Computed values

ordered AlP0.8Sb0.2 (space group I-4m2, tetragonal) by PET-OMat-S (machine-learned potential) → elastic stiffness c44 50.54 GPa, Poisson's ratio (Voigt–Reuss–Hill average) 0.269, empirically estimated Vickers hardness 6.049 GPa, vL (polycrystal) 6.718 km s⁻¹, polycrystalline shear wave velocity 3.776 km s⁻¹, Debye temperature (elastic) 443.2 K
Co2O6Te (space group P42/mnm, tetragonal), at 600 K by r2SCAN+U → lattice thermal conductivity (κl) along [100] 14 W/(m K), κph ∥ b 14 W/(m K), c-axis phonon thermal conductivity kph 23 W/(m K)
Al3Ir2NiScTi2 (space group Amm2, orthorhombic) by DFT (r2SCAN) → NN Ni–Al separation 2.39 Å, NN Ir–Al separation 2.59 Å, NN Ti–Ir separation 2.63 Å, NN Sc–Ir separation 2.76 Å
Au2InMg4 (space group R-3m, rhombohedral) by DFT (r2SCAN) → density of states within about 0.2 eV of the Fermi energy 0.334 states/eV per atom
S4Sc2Zn (space group Fd-3m, cubic) by DFT (r2SCAN) → second-order elastic constant C11 119 GPa, second-order elastic constant C12 63.7 GPa, second-order elastic constant C44 45.0 GPa
AgCa (space group Pnma, orthorhombic) by DFT (r2SCAN) → real dielectric function ε1(633 nm) -9.8, imaginary dielectric function ε2(633 nm) 10
AgBaSb (space group P-6m2, hexagonal) by hybrid DFT (HSE06) → calculated band gap Eg 0.52 eV
SbSe6Te2 (space group C2/m, monoclinic) by r2SCAN+rVV10 → Vzz at the Sb nucleus 2.10 ×10²¹ V/m², asymmetry parameter of the electric field gradient at Sb 0.72, Sb NQCC (absolute value) 27.5 MHz, highest Sb NQR frequency 7.63 MHz, Vzz at the Te nucleus 3.33 ×10²¹ V/m², asymmetry parameter of the electric field gradient at Te 0.20
CdSb2Si (space group I-42d, tetragonal), holes by HSE06 with spin–orbit coupling → largest ratio of power factor to scattering time at 300 K with a thermopower of at least 100 μV/K in magnitude 3.2 ×10¹⁰ W/(m K² s), largest ratio of power factor to scattering time at 600 K with a thermopower of at least 100 μV/K in magnitude 16 ×10¹⁰ W/(m K² s)
P6/mmm ThIr5(10-10) on Pnma Cr3C2(001) by r2SCAN+rVV10 → interface separation energy 4.82 J m⁻², shortest interatomic distance across the interface 2.22 Å, work function of ThIr5 minus that of Cr3C2 0.794 eV
InSiP3 (space group Pnma), In vacancy, in the growth that favours it most by r2SCAN with HSE06 band edges (remark: further charges may be stable) → defect formation energy ΔHD,q (q = 0, EF = EV) 1.75 eV, defect formation energy ΔHD,q (q = -1, EF = EV) 1.76 eV, defect formation energy ΔHD,q (q = -2, EF = EV) 1.82 eV, defect formation energy ΔHD,q (q = -3, EF = EV) 1.96 eV
Si(001)–ScIn3 interface by r2SCAN with HSE06 band edges (remark: this method failed its lab check) → n-SBH 0.14 eV, p-SBH 0.98 eV